pyrochlore Lu2Sn2O7, carriers: holes / HSE / HSE06 minimum direct VB1–VB2 splitting near the VBM 0.02 eV